DFT results

## CsHgIrF₆ (Imma, #74)
r²SCAN results
total magnetic moment: 0.00 μB per formula unit

## SmSCl (Pmmn, #59)
vdW-DF-cx results
remark: 4f moments left out
total magnetic moment: 0.00 μB/formula unit

## Rb4OI2 (I4/mmm)
r²SCAN results
magnetic moment: 0.00 μB/formula unit

## HfZrN₂ (P4/mmm, #123)
r²SCAN results
total spin moment: 0.00 μB/formula unit